{"formula": "LuPd(110) on top of RbErO2(0001)", "xc": "r²SCAN+rVV10", "remark": "this method failed a lab check: work of separation", "W_sep [J m-2]": 0.28}
{"formula": "Y3TaO7(100) on top of cubic cadmium selenide (110)", "xc": "r²SCAN+rVV10", "W_sep [J m-2]": 0.829, "shortest distance across the interface [Å]": 2.19, "interface dipole [eV]": -2.00}
{"formula": "iridium(110) on top of tantalum(110), lattice match 3", "xc": "r²SCAN+rVV10", "W_sep [J m-2]": 6.92, "shortest distance across the interface [Å]": 2.58, "V_CPD [eV]": 0.125}
{"formula": "R3m InSe(0001) on Pm-3m BaZrO3(100)", "xc": "r²SCAN+rVV10", "W_sep [J m-2]": 0.35, "shortest distance across the interface [Å]": 3.22, "interface dipole [eV]": -0.09}
{"formula": "R3m BaTiO3(11-20) on Pnma LaFeO3(100)", "xc": "r²SCAN+rVV10", "W_sep [J m-2]": 2.88, "shortest distance across the interface [Å]": 1.93, "interface dipole [eV]": -0.287}
{"formula": "rubidium oxide (111) on top of hexagonal cadmium sulfide (0001)A", "xc": "r²SCAN+rVV10", "W_sep [J m-2]": 0.87, "shortest distance across the interface [Å]": 2.15, "interface dipole [eV]": -3.53}
{"formula": "P-4m2 InGaSb2(112) [zincblende (110)] on I-42d CuInTe2(110), fit 2", "xc": "r²SCAN+rVV10", "W_sep [J m-2]": 1.04, "minimum film–substrate interatomic distance [Å]": 2.53, "interface dipole [eV]": -0.09}
{"formula": "indium arsenide (110) on top of Cu2SiSe3(010)", "xc": "r²SCAN+rVV10", "W_sep [J m-2]": 0.583, "shortest distance across the interface [Å]": 2.37, "interface dipole [eV]": -0.385}
{"formula": "cobalt aluminide (100) on top of trinickel phosphide (110)", "xc": "r²SCAN+rVV10", "W_sep [J m-2]": 4.08, "shortest distance across the interface [Å]": 2.13, "V_CPD [eV]": -0.649}
{"formula": "Pm(0001) on top of molybdenum(110)", "xc": "r²SCAN+rVV10", "W_sep [J m-2]": 3.33, "shortest distance across the interface [Å]": 2.82, "V_CPD [eV]": -1.30}
{"formula": "NaScO2(0001) on top of gallium arsenide (110)", "xc": "r²SCAN+rVV10", "W_sep [J m-2]": 0.344, "shortest distance across the interface [Å]": 2.87, "interface dipole [eV]": -1.57}
{"formula": "Pnma TiB(001) on Im-3m W(100), fit 3", "xc": "r²SCAN+rVV10", "W_sep [J m-2]": 7.42, "shortest distance across the interface [Å]": 2.23, "V_CPD [eV]": -0.365}